formula	symmetry	method	result
Heusler Pd2MnSb	Fm-3m	DFT-r2SCAN	convex hull distance ΔE_hull 40 meV per atom; cohesive energy 3.94 eV/atom; electronic density of states at the Fermi level N(E_F) 0.32 per eV per atom; unrenormalized Sommerfeld coefficient γ_0 3.08 mJ/(mol K²); D_calc 9.69 g cm⁻³; formation enthalpy with spin-orbit coupling -0.438 eV/atom
ScCu2Zn9	P6/mmm	DFT-r2SCAN	convex hull distance ΔE_hull 60 meV per atom; cohesive energy 2.23 eV/atom; electronic density of states at the Fermi level N(E_F) 0.23 per eV per atom; unrenormalized Sommerfeld coefficient γ_0 6.5 mJ/(mol K²); D_calc 7.33 g cm⁻³